Simulation summary

CuMgMo2N3 in P2/m; DFT-r2SCAN; computed bandgap 0.00 eV
CaPtInSn in C2/m; DFT-r2SCAN; computed bandgap 0.00 eV
Au5Ba2Sn3 in Ibam; DFT-r2SCAN; computed bandgap 0.00 eV
Bi2CsNbSe6 in C2/m; DFT-PBEsol; computed bandgap 0.68 eV